First-principles data

At the strained cells' stresses (r2SCAN+rVV10) level, Ga2GeI2 (I-4m2) (temperature: 300, bands: hse06, carriers: holes, doping: 19) shows a P-wave modulus M as provided to AMSET of 42 GPa. According to strained cells' stresses (PBEsol), AgErTe2 (P-421m) has a P-wave modulus M as provided to AMSET of 80 GPa. According to strained cells' stresses (r2SCAN+rVV10), PX-phase lead titanate (temperature: 300, bands: hse06, carriers: holes, doping: 19) has a P-wave modulus M as provided to AMSET of 135 GPa.